| Crystal | Space group | Case | Method | Remark | Result |
|---|---|---|---|---|---|
| P-31m CdAs2O6(10-10) on Fm-3m PbPo(100) | - | - | r2SCAN+rVV10 | - | interface separation energy 0.37 J/m2; closest atomic contact across the interface 3.13 Å |
| Ti₂CuLa₅O₇S₅ (100) surface | Pnma, no. 62 | top layer S, then O | r2SCAN meta-GGA | - | E − E_VBM of occupied surface states 0.48 eV; energy separation of unfilled surface states below the conduction-band bottom 0.15 eV; mean in-plane tensile surface stress -0.1 N/m |
| arsenic oxide trifluoride | P1, no. 1 | hole transport | HSE06 with spin–orbit coupling | - | thermoelectric power at 300 K and a carrier density of 1e+18 cm⁻³ 698 μV K⁻¹; thermoelectric power at 300 K and a carrier density of 1e+19 cm⁻³ 500 μV K⁻¹; thermoelectric power at 300 K and a carrier density of 1e+20 cm⁻³ 303 μV K⁻¹; thermoelectric power at 300 K and a carrier density of 1e+21 cm⁻³ 120 μV K⁻¹ |
| IrRuFeTi | F-43m, no. 216 | - | r2SCAN meta-GGA | - | Im ε_inter at ħω = 0.5 eV 37; Im ε_inter at ħω = 0.75 eV 33; Im ε_inter at ħω = 1 eV 31; Im ε_inter at ħω = 1.25 eV 29; Im ε_inter at ħω = 1.5 eV 31; Im ε_inter at ħω = 2 eV 29 |
| HfTeSe | C2/m, no. 12 | - | r2SCAN+rVV10 | - | rms vibrational amplitude of Hf in the a direction at 298 K 0.115 Å; rms vibrational amplitude of Hf in the b direction at 298 K 0.086 Å; u_rms,∥c(Hf, 298 K) 0.089 Å; rms vibrational amplitude of Te in the a direction at 298 K 0.101 Å; rms vibrational amplitude of Te in the b direction at 298 K 0.090 Å; u_rms,∥c(Te, 298 K) 0.095 Å |
| cubic tin monophosphide | - | - | r2SCAN meta-GGA | - | Fermi-level DOS including spin-orbit effects 0.31 per eV per atom |
| AgZnPS4 | Pna21 | Zn on S's site, site 4a at 0.11 0.75 0.33 | r2SCAN with HSE06 band edges | - | number of unpaired electrons in the +2 charge state 0.00; number of unpaired electrons in the +1 charge state 1; number of unpaired electrons in the 0 charge state 0.00; number of unpaired electrons in the -2 charge state 0.00; number of unpaired electrons in the -4 charge state 0.00 |
| W7MoSe16 | P-6m2 | Mo vacancy, in the growth that favours it most | r2SCAN+rVV10 with HSE06 band edges | - | energy of formation for net charge +2 with the electron chemical potential at the VBM 4.17 eV; energy of formation for net charge +1 with the electron chemical potential at the VBM 3.49 eV; energy of formation for net charge 0 with the electron chemical potential at the VBM 3.45 eV; energy of formation for net charge -1 with the electron chemical potential at the VBM 3.94 eV; energy of formation for net charge -2 with the electron chemical potential at the VBM 4.95 eV; energy of formation for net charge -3 with the electron chemical potential at the VBM 6.46 eV |
| Ni₃Zr₆NaAs₇ | P-6m2, no. 187 | - | r2SCAN meta-GGA | - | net magnetic moment μ 0.00 Bohr magnetons per atom |
| PdNiSi₂ | P2₁/m, no. 11 | - | r2SCAN meta-GGA | - | formation enthalpy -0.47 eV atom⁻¹ |
| BaB2O4 | R-3c | at 300 K | r2SCAN meta-GGA | - | 50% thermal conductivity accumulation frequency 42 cm⁻¹; 90% thermal conductivity accumulation frequency 94 cm⁻¹ |
| CsMnF4 | P4/n | (001) surface, ending in half a plane of Cs over Cs, from the bulk band edges | r2SCAN+U | - | surface IP 4.87 eV |
| amorphous Ta70Si20Ti10 oxide | - | - | r2SCAN meta-GGA | a learned potential made the glass | ε_s 14.266 |
| non-crystalline hafnium aluminum magnesium oxide (Al/(Hf+Al+Mg) = 0.23, Mg/(Hf+Al+Mg) = 0.2) | - | - | r2SCAN+rVV10 | a learned potential made the glass | density ρ 7.31 g/cc |
| Sr3CaMn3TiO12 | Pma2 | (001) surface | r2SCAN meta-GGA | may be polar | surface energy σ 1.23 J/m2 |
| CrTiB | C2/m, no. 12 | - | r2SCAN meta-GGA | - | λ_dip (reflectance) 410 nm; reflectance at the dip 52 % |
| bilayer with ZrSe₂ on top of MoSe₂ | - | - | r2SCAN+rVV10 with HSE06 band edges | - | conduction band offset (top layer relative to the bottom layer) -1.05 eV |
| Hf2ZrNi4As4 | Pm | - | r2SCAN meta-GGA | - | rigidity modulus 68.6 GPa; E-modulus 178 GPa; Poisson's ratio (μ) 0.30; density ρ 9.32 g/cc; bulk modulus under hydrostatic loading 146 GPa; universal anisotropy index (5G_V/G_R + K_V/K_R − 6) 0.10 |
| InCuAu₃ (100) surface | Pmmn, no. 59 | slab thickness = 8.3 Å | PET-MAD-S 1.6 (machine-learned potential) | - | surface energy σ 0.85 J/m2 |
| MgCdSnSe2S | Cm | - | mBEEF | doubtful: it includes the strain energy of another functional's geometry | formation enthalpy -0.71 eV atom⁻¹ |
| TiAsTe | Immm, no. 71 | - | r2SCAN with spin–orbit coupling | The undoped crystal's own electrons and holes change the coefficient by 10 μV/K or more up to 10²¹ per cm³ at 300 K, up to 10²¹ at 600 K and up to 10²¹ at 900 K, and the second set's often at heavier doping and lower temperature too. Those values, of which some even have their sign reversed, hang on the overlap, and on giving electrons and holes the same relaxation time. r2SCAN can close a real gap. HSE06 gives these bands no gap | intrinsic Seebeck coefficient along the a axis at 300 K 12 μV K⁻¹; intrinsic Seebeck coefficient along the a axis at 600 K 8 μV K⁻¹; intrinsic Seebeck coefficient along the a axis at 900 K 9 μV K⁻¹; Seebeck coefficient along b at zero doping and T = 300 K -8 μV K⁻¹; Seebeck coefficient along b at zero doping and T = 600 K -78 μV K⁻¹; Seebeck coefficient along b at zero doping and T = 900 K -114 μV K⁻¹ |
| NiRu₂ | I4/mmm, no. 139 | - | vdW-DF-C09 | - | V/N 12.6 Å3/atom |
| LaK₅O₄ | Immm, no. 71 | - | r2SCAN meta-GGA | - | calculated band-gap energy 2.04 eV |
| AlPdCe | P-62m, no. 189 | - | r2SCAN meta-GGA | - | net magnetic moment μ 0.35 Bohr magnetons per atom |
| double perovskite PtNiLa₂O₆ | - | - | r2SCAN+U | - | bulk/shear modulus ratio 2.74; longitudinal wave velocity 5.48 km s⁻¹; shear wave velocity 2.72 km s⁻¹; average sound velocity 3.05 km s⁻¹; T_D 391 K; minimal lattice thermal conductivity (k_min) 1.1 W m-1 K-1 |
| CrRu6Al5 | Cmmm | - | r2SCAN meta-GGA | - | Im ε_inter at ħω = 3 eV 16; Im ε_inter at ħω = 5 eV 7.4 |
| SnZnSbAs | I2₁2₁2₁, no. 24 | - | r2SCAN+rVV10 | - | Zn RMS displacement per axis at 298 K 0.121 Å; Sn RMS displacement per axis at 298 K 0.106 Å; Sb RMS displacement per axis at 298 K 0.106 Å; As RMS displacement per axis at 298 K 0.104 Å |
| Ba₅OS₄ | I4, no. 79 | - | r2SCAN+rVV10 | - | bulk elastic modulus 45 GPa |
| SrCaO₄ | P4/mmm, no. 123 | - | r2SCAN meta-GGA | - | optical dielectric constant calculated with r2SCAN 3.16 |
| hexagonal Ir₂YBa₃O₉ | - | - | r2SCAN meta-GGA | - | EFG tensor eigenvalue V_zz for Y 0.72 ×10²¹ V/m²; Y-site field-gradient asymmetry parameter 0.00 |
| PtRhNbTa | Pmmm, no. 47 | - | r2SCAN meta-GGA | - | volume-normalised absorption cross-section of a small spherical particle in water over 400–700 nm 11 μm²/μm³; volume-normalised absorption cross-section of a small spherical particle in water over 700–1350 nm 5.2 μm²/μm³ |
| Ni₅Pt₃Ge₃Si₅ | Cm, no. 8 | - | DFT-LDA | - | D(E) averaged from about 0.4 eV below to about 0.4 eV above E_F 0.321 states/eV per atom |